According to r2SCAN+rVV10, K2PtCl6-type Rb<sub>2</sub>HfCl<sub>6</sub> has a unit cell volume (Z = 4) of 1007 Å³.
At the PBEsol level, In<sub>3</sub>GaN<sub>4</sub> (Pm) shows a unit cell volume of 115.0 Å³, a number of formula units Z of 1 and a volume per atom of 14.38 Å³.